DFT results

DFT (r2SCAN) predicts that YbHg3 [#194] has an optical dielectric constant (real part, 633 nm) of -9.5 and an imaginary permittivity ε″ at 633 nm of 17.
DFT (r2SCAN) gives Sc6CrGa2 [#189] an optical dielectric constant (real part, 633 nm) of -0.51 and an imaginary permittivity ε″ at 633 nm of 13.
DFT (r2SCAN) gives Ca2AgAu [Pmc21] an optical dielectric constant (real part, 633 nm) of -7.0 and an imaginary permittivity ε″ at 633 nm of 8.7.
DFT (r2SCAN) gives MnFe2Ir [#123] an optical dielectric constant (real part, 633 nm) of 5.3 and an imaginary permittivity ε″ at 633 nm of 51.
DFT (r2SCAN) predicts that Sc3Cu2Au [#164] has an optical dielectric constant (real part, 633 nm) of -3.2 and an imaginary permittivity ε″ at 633 nm of 6.2.
DFT (r2SCAN) gives YAg2Ge2 [#139] an optical dielectric constant (real part, 633 nm) of -0.88 and an imaginary permittivity ε″ at 633 nm of 14.
DFT (r2SCAN) gives Ba3Pd3In8 [#71] an optical dielectric constant (real part, 633 nm) of -2.6 and an imaginary permittivity ε″ at 633 nm of 20.
DFT (r2SCAN) gives YIrPdSi2 [I-4m2] an optical dielectric constant (real part, 633 nm) of -4.3 and an imaginary permittivity ε″ at 633 nm of 16.